First-principles data

Y4SrRaO8 (No. 26); r2SCAN; calculated least direct gap: 4.13 eV; calculated band gap with spin-orbit coupling: 4.11 eV
LuAgSe2 (P-3m1); HSE06; calculated least direct gap: 2.61 eV; calculated band gap with spin-orbit coupling: 1.89 eV; calculated least direct gap with spin-orbit coupling: 2.53 eV
CsYB4H16 (No. 88); HSE06; calculated least direct gap: 7.42 eV; calculated band gap with spin-orbit coupling: 7.40 eV
C6H10O5 (No. 5); r2SCAN+rVV10; calculated least direct gap: 4.66 eV
NpFr2S3 (No. 15); r2SCAN+rVV10; calculated least direct gap: 0.72 eV; calculated band gap with spin-orbit coupling: 0.57 eV
Nb6YKCl18 (No. 146); HSE06; calculated least direct gap: 1.57 eV
Li2FeF6 (P42/mnm); HSE06; calculated least direct gap: 2.43 eV
CeTl2Cl6 (No. 14); r2SCAN+rVV10; calculated least direct gap: 1.40 eV; calculated band gap with spin-orbit coupling: 1.32 eV
TaAsO4 (No. 12); r2SCAN+rVV10; calculated least direct gap: 3.79 eV; calculated band gap with spin-orbit coupling: 3.72 eV
Sr3AsN (C2/m); HSE06; calculated least direct gap: 0.94 eV; calculated band gap with spin-orbit coupling: 0.94 eV
KHg2F8 (C2/m); r2SCAN+rVV10; calculated least direct gap: 0.13 eV; calculated band gap with spin-orbit coupling: 0.10 eV
MnGe2I6 (No. 162); HSE06; calculated least direct gap: 3.04 eV; calculated band gap with spin-orbit coupling: 2.93 eV
C2H8N4O3 (P21/c); HSE06; calculated least direct gap: 6.99 eV; calculated band gap with spin-orbit coupling: 6.93 eV
VNpHgI6 (No. 149); HSE06; calculated least direct gap: 1.33 eV
HgHF3 (P21/c); HSE06; calculated least direct gap: 3.60 eV; calculated band gap with spin-orbit coupling: 3.35 eV; calculated least direct gap with spin-orbit coupling: 3.38 eV
Bi2AlLiCs2 (No. 72); HSE06; calculated least direct gap: 1.38 eV; calculated band gap with spin-orbit coupling: 0.68 eV; calculated least direct gap with spin-orbit coupling: 0.78 eV